First-principles data

SmBO3 (P-1), self-trapped electron by r2SCAN meta-GGA => trapping energy 0.92 eV, level below conduction band 3.25 eV, distortion energy 2.33 eV
MnO24P6W3 (R3, #146) by HSE06 hybrid DFT => sizes of the largest moments within atomic spheres (Mn) 4.23 μB, sizes of the largest moments within atomic spheres (W) 0.45 μB
Zr-Pd compound Zr9Pd11 (I4/m, #87), at a pressure of 4 GPa by EAM (force field) => volume 18.7 Å³/atom
Pna21 CdP2(100) on F-43m AlSb(110) by r2SCAN+rVV10 => work of separation 0.496 J/m², shortest distance across 2.47 Å, interface dipole -0.389 eV
Ca-Hg-Sn compound Ca4HgSn2 (R-3m, #166) by r2SCAN meta-GGA => volume 31.3 Å³/atom
rhombohedral BiFeO3 (R3c) by r2SCAN+U+rVV10 (remark: without LO-TO splitting) => highest zone-center phonon 663 cm-1 [measured: highest zone-centre phonon = 525 cm⁻¹ (rhombohedral R3c, bulk sample, E mode, Raman spectroscopy)]
LaFe8Si5 (lanthanum iron silicide) (I4/mcm, #140) by r2SCAN+SOC => magnetic anisotropy constant -0.79 MJ/m³, magnetic anisotropy energy -0.12 meV per magnetic atom, spin magnetisation 1.15 T
Pt3Cu2ZnH2 (P4/mmm) by DFT (PBEsol) => formation energy -0.18 eV/atom